Simulation summary

Task: estimate the r2SCAN meta-GGA result for orthorhombic TbPd₂Ga (No. 62).
Answer: real part of the dielectric constant at a wavelength of 633 nm -2.3 and ε″(633 nm) 20

Q: What does r2SCAN meta-GGA give for monoclinic Y₂Pt₆Sn (No. 12)?
A: The real part of the dielectric constant at a wavelength of 633 nm is -0.13 and the ε″(633 nm) is 23.

Task: estimate the r2SCAN meta-GGA result for rhombohedral Cu₃Se₂ (No. 160).
Answer: real part of the dielectric constant at a wavelength of 633 nm 4.8 and ε″(633 nm) 1.6

Task: estimate the r2SCAN meta-GGA result for monoclinic Mg₅Sn₆ (No. 12).
Answer: real part of the dielectric constant at a wavelength of 633 nm 1.6 and ε″(633 nm) 24

Q: What does r2SCAN meta-GGA give for tetragonal Sr₂Cu₄AuAs₃ (No. 115)?
A: The real part of the dielectric constant at a wavelength of 633 nm is 0.17 and the ε″(633 nm) is 17.

Task: estimate the r2SCAN meta-GGA result for CeB4 (P4/mbm).
Answer: real part of the dielectric constant at a wavelength of 633 nm 16 and ε″(633 nm) 20

Q: What does r2SCAN+rVV10 give for Ba2Pd3ZnSb4 (P-4m2)?
A: The real part of the dielectric constant at a wavelength of 633 nm is -0.12 and the ε″(633 nm) is 8.2.

Task: estimate the r2SCAN meta-GGA result for Ti4IrS8 (C2/m).
Answer: real part of the dielectric constant at a wavelength of 633 nm 4.2 and ε″(633 nm) 9.8